YScIn2N4 in Cm | PBE | unit cell volume 209.9 Å³ | number of atoms in the cell 16
M'-type thulium orthotantalate | r2SCAN | unit cell volume 142.1 Å³ | number of atoms in the cell 12 | volume per atom 11.84 Å³
SnP₄ in P2₁/c | r2SCAN | unit cell volume (10 atoms) 223.6 Å³ | volume per atom 22.36 Å³
Ag₃TlHfS₄ in P4̄3m | HSE06 | unit cell volume (9 atoms) 250.3 Å³ | volume per atom 27.82 Å³
lithium hydride in Fm3̄m | PBE | unit cell volume 64.08 Å³ | number of formula units Z 4
ZnAlAsSe in P3m1 | r²SCAN+rVV10 | unit cell volume (12 atoms) 271.3 Å³ | volume per atom 22.61 Å³
CoRuSi₄ in P4/mmm | PET-OMat-S (machine-learned potential) | unit cell volume (Z = 1) 84.43 Å³
ordered Hf₀.₅Zr₀.₅Ni₂ in F4̄3m | SevenNet-l3i5 (machine-learned potential) | unit cell volume (24 atoms) 334.2 Å³
Be₃H₄Cl₂ in C2 | HSE06 | unit cell volume (18 atoms) 238.0 Å³
HfNbC₂ in P6̄m2 | PBE | unit cell volume 49.52 Å³ | number of atoms in the cell 4
SrGe₅Te₆ in C2/m | r2SCAN | unit cell volume 700.3 Å³ | number of formula units Z 2
SiPtGe in Pnma | PBEsol | unit cell volume (Z = 4) 206.9 Å³ | volume per atom 17.24 Å³
Tb2Ni3Zn4Ga5 in Cmcm | PBE | unit cell volume (56 atoms) 892.6 Å³
Sr₂HfTiO₆ in Pmm2 | MACE-MPA-0 (machine-learned potential) | unit cell volume 134.0 Å³ | number of formula units Z 1
Hf₆Ga₂Si in P4/mmm | PBEsol | unit cell volume (9 atoms) 188.7 Å³ | volume per atom 20.96 Å³
Mg₄OF₆ in P4₂/nmc | SevenNet-0 (machine-learned potential) | unit cell volume 236.0 Å³ | number of formula units Z 2
CdHg₃Se₄ in R3m | PBEsol | unit cell volume (hexagonal axes) 691.8 Å³ | number of formula units Z 3
ZnAlNO in Pca2₁ | SevenNet-l3i5 (machine-learned potential) | unit cell volume 182.8 Å³ | number of atoms in the cell 16
ordered PbZr₀.₅Ti₀.₅O₃ in P4/mmm | rSCAN | unit cell volume (10 atoms) 132.2 Å³
CdSnO2 in P4mm | PBE+D3(BJ) | unit cell volume (Z = 1) 67.39 Å³
TaRu₂Sb in P4/mmm | PET-MAD-S 1.6 (machine-learned potential) | unit cell volume (Z = 1) 64.24 Å³ | volume per atom 16.06 Å³
Cs₃KSc₄Te₈ in Imm2 | PET-OMat-S (machine-learned potential) | unit cell volume 1145 Å³ | number of formula units Z 2
potassium metaniobate in Amm2 | PBE | unit cell volume (10 atoms) 134.2 Å³ | volume per atom 13.42 Å³
Al2NP in Pmn21 | sX-LDA | unit cell volume 112.3 Å³ | number of atoms in the cell 8